Task: estimate the PET-OMAD-S (machine-learned potential) result for Sc3AlN4 (P-6m2).
Answer: volume of the unit cell 99.10 Å³ and number of atoms in the cell 8

Q: What does r²SCAN give for Ba$_{2}$Pd$_{3}$AgGe$_{4}$ (#115)?
A: The cell volume V (Z = 1) is 215.2 Å³.

Q: What does GGA-PBEsol give for Sr$_{6}$Ga$_{2}$O (#225)?
A: The cell volume V is 1117 Å³, the number of formula units Z is 4 and the volume per atom is 31.03 Å³.

Q: What does GGA-PBEsol give for half-Heusler TiPtSn (#216)?
A: The cell volume is 233.1 Å³ and the number of formula units Z is 4.

Task: estimate the GGA-PBE result for MgPtBi (#216).
Answer: conventional cell volume 278.4 Å³ and number of formula units Z 4

Task: estimate the r²SCAN result for cubic CdS (#216).
Answer: unit-cell volume 202.7 Å³, number of formula units Z 4 and volume per atom 25.34 Å³

Task: estimate the MEAM (force field) result for PdAl3 (Pnma) (remark: doubtful: it relaxed to a cell whose proportions differ from the given one's by over 8%).
Answer: cell volume 244.8 Å³ and number of formula units Z 4

Task: estimate the r²SCAN result for NbNi$_{15}$Cu$_{4}$ (#123).
Answer: unit cell volume (20 atoms) 219.4 Å³